SrCu2GeSe4 [Ama2], Ge on Cu's site, in the growth that favours it most by r2SCAN with HSE06 band edges (remark: further charges may be stable) -> formation energy with Fermi level at valence band top (charge +3) 0.77 eV, formation energy with Fermi level at valence band top (charge +1) 0.49 eV, formation energy with Fermi level at valence band top (charge 0) 2.13 eV
FrNdCdPo2Te [Cmcm], (130) surface by r2SCAN+rVV10 -> surface energy 0.34 J/m²
rhombohedral V2MoS6 [R-3, no. 148] by r2SCAN+rVV10 -> elastic constant C33 43.30 GPa, elastic constant C44 15.63 GPa, Poisson's ratio (Hill average) 0.213
tetragonal GaCuCl4 [I-4, no. 82], -2% (001) biaxial strain by DFT-HSE06 -> computed band gap 3.88 eV
tetragonal Mg2Ca6Sr [P4/mmm, no. 123], lanthanum substitutional on calcium (La_Ca) (site 2 of 3), 1 out of 24 by DFT-PBEsol -> density of states within about 0.4 eV of the Fermi level 1.181 states/eV per atom
monoclinic Au3FeO6 [C2/m, no. 12] by r2SCAN+U -> Neel temperature 60 K, mean field temperature 78 K, Curie Weiss temperature -87 K, magnon bandwidth 9.1 meV, fastest magnon speed 6.8 km/s, slowest magnon speed 3.0 km/s
tetragonal Ba2SeF2 [I4/mmm, no. 139] by DFT-HSE06 -> computed band gap 3.83 eV
triclinic NpAgH2Cl8 [P-1, no. 2] by r2SCAN+rVV10 -> field gradient Vzz (Ag) -2.44 ×10²¹ V/m², field gradient's asymmetry (Ag) 0.45, field gradient Vzz (H) 2.31 ×10²¹ V/m², field gradient's asymmetry (H) 0.03, quadrupole coupling size (H) 0.160 MHz, highest NQR line (H) 0.121 MHz
tetragonal PdY2SrO5 [P4/mbm, no. 127] by DFT-r2SCAN -> bulk modulus 144 GPa
monoclinic Zn2MgBa2 [C2/c, no. 15] by DFT-r2SCAN -> plasma frequency 2.48 eV, rms Fermi velocity 2.77 ×10⁵ m/s, resistivity times mean free path 24.5 ×10⁻¹⁶ Ω m², lowest plasma frequency 2.22 eV, highest plasma frequency 2.79 eV, resistivity times mean free path along best axis 19.7 ×10⁻¹⁶ Ω m²
NiRhPtZn [I-4m2] by r2SCAN + SOC -> orbital moments (spins along c, Ni) 0.076 μB
rhombohedral Zn2PdBa [R3m, no. 160] by DFT-r2SCAN -> shear modulus 16.7 GPa, Young's modulus 45.1 GPa, Poisson ratio 0.35, density 6.39 g/cm³, hydrostatic bulk modulus 49.6 GPa, universal anisotropy index 1.8
rhombohedral BiCr3B4O12 [R32, no. 155], T = 600 K by r2SCAN+U -> frequency below which heat is carried (50%) 88 cm-1, frequency below which heat is carried (90%) 279 cm-1
orthorhombic KP [P212121, no. 19], T = 300 K by r2SCAN+rVV10 -> frequency below which heat is carried (50%) 45 cm-1, frequency below which heat is carried (90%) 144 cm-1
Ruddlesden-Popper Sr2TiO4 [I4/mmm], Al on Ti's site by r2SCAN with HSE06 band edges (remark: further charges may be stable) -> zero phonon line (electron capture at charge 0) 2.66 eV, relaxation energy (electron capture at charge 0) 0.92 eV, mean phonon energy (electron capture at charge 0) 56 meV, lower bound on the Huang Rhys factor (electron capture at charge 0) 16.4, classical barrier to nonradiative capture (electron capture at charge 0) 0.82 eV, emission peak if radiative (electron capture at charge 0) 1.74 eV
film of VSi2 on InAlP2 (110) by DFT-r2SCAN -> interface energy 1.72 J/m²
CaCuP4O12 [C2/c] by DFT-r2SCAN -> energy above hull 12 meV/atom, cohesive energy 5.31 eV/atom, density 3.06 g/cm³
AgSi2P3 [Cc], temperature: 300 by Boltzmann equation in PET-MAD, on a structure that the potential relaxed and DFT didn't -> mean lattice thermal conductivity at 300 K by the Boltzmann equation in a learned potential 4.24 W/(m K), lattice thermal conductivity in its best direction at 300 K by the Boltzmann equation in a learned potential 5.66 W/(m K), lattice thermal conductivity in its worst direction at 300 K by the Boltzmann equation in a learned potential 2.89 W/(m K), ratio of the best direction's lattice thermal conductivity to the worst's at 300 K by the Boltzmann equation in a learned potential 1.96, mean lattice thermal conductivity with one isotope of each element at 300 K by the Boltzmann equation in a learned potential 4.27 W/(m K), mean width of the phonons, as a share of their frequency, at 300 K by the Boltzmann equation in a learned potential 1.40 %
trigonal Ru2BiO6(10-12) slab [P-31m, no. 162], top layer O, then Ru by DFT-r2SCAN -> filled surface states above valence top 0.14 eV, tensile surface stress averaged over directions 0.2 N/m
orthorhombic MgRb2I3Cl [Immm, no. 71] by DFT-r2SCAN -> static dielectric constant 9.1
cubic ZrMg6O8 [Fm-3m, no. 225], electron carriers by r2SCAN + SOC -> Seebeck coefficient at 600 K (doping 1e+18 per cm³) -469 μV/K, Seebeck coefficient at 600 K (doping 1e+19 per cm³) -276 μV/K, Seebeck coefficient at 600 K (doping 1e+20 per cm³) -124 μV/K, Seebeck coefficient at 600 K (doping 1e+21 per cm³) -118 μV/K
Sr2Cu5Zn4 [Fmmm] by DFT-r2SCAN -> bulk modulus 69 GPa
monoclinic Pu2Sr3BaN6 [C2/m, no. 12] by DFT-r2SCAN -> mean Bader basin volume (Ba) 24.0 Å³, mean Bader basin volume (Sr) 18.2 Å³, mean Bader basin volume (Pu) 17.2 Å³, mean Bader basin volume (N) 16.7 Å³
rhombohedral Ga2Ac2S [R-3m, no. 166] by r2SCAN+rVV10 -> field gradient Vzz (Ac) 6.02 ×10²¹ V/m², field gradient's asymmetry (Ac) 0.00, field gradient Vzz (Ga) -1.82 ×10²¹ V/m², field gradient's asymmetry (Ga) 0.00, quadrupole coupling size (Ga) 7.53 MHz, highest NQR line (Ga) 3.76 MHz
orthorhombic HgCu2SiS4 [Pmn21, no. 31], manganese substitutional on silicon (Mn_Si), 1 out of 4 by DFT-HSE06 (remark: doubtful: the run may have ended in a false, metastable or unconverged electronic or spin state) -> substitution energy 1.48 eV
monoclinic Ga3ZnCo3 [P21/m, no. 11] by DFT-r2SCAN -> volume 12.8 Å³ per atom
tetragonal Fe2MnCrN [P4/mmm, no. 123] by r2SCAN + SOC -> orbital moments (spins along c, Cr) -0.017 μB, orbital moments (spins along c, N) 0.003 μB, orbital moments (spins along a, Cr) -0.014 μB
W2Ru6B [Fm-3m] by DFT-r2SCAN -> colour CIELAB (L*) 86, colour CIELAB (a*) -1, colour CIELAB (b*) 4, colour CIELAB (C*) 4
tetragonal CoFe2 [P4/mmm, no. 123] by DFT-r2SCAN -> site moments (Co) 1.92 μB
monoclinic Re2Th2Si2C [C2/m, no. 12] by DFT-r2SCAN -> colour CIELAB (L*) 75, colour CIELAB (a*) -1, colour CIELAB (b*) 0.00, colour CIELAB (C*) 1
tetragonal Pd2NiZr [P4/mmm, no. 123] by DFT-r2SCAN -> mean Bader charge (Zr) 1.74 e, mean Bader charge (Ni) -0.32 e, mean Bader charge (Pd) -0.71 e
monoclinic PbLi2O3 [C2/c, no. 15] by DFT-r2SCAN -> energy above hull 0.0 meV/atom, cohesive energy 4.00 eV/atom, density 6.97 g/cm³, formation energy with spin-orbit coupling -1.543 eV/atom